Calculated properties

formula; space group; functional; electron MFP at 300 K from r²SCAN [nm]
orthorhombic Ba₃Ga₂Ge₂ (barium gallium germanide); No. 71; phonons alone in r2SCAN, at 300 K; 4.6
TbAlB4; Cmmm; phonons alone in r2SCAN, at 300 K; 23.7
rhombohedral Sc-Cu-Zn-Al compound Sc₂Cu₃Zn₈Al₆; No. 166; phonons alone in r2SCAN, at 300 K; 14.3
hexagonal P2 Sc3 Te1; No. 194; phonons alone in r2SCAN, at 300 K; 15.1
trigonal IrTe₂; -; phonons alone in r2SCAN, at 300 K; 3.7
ZrTi2B6; P6/mmm; phonons alone in r2SCAN, at 300 K; 38.0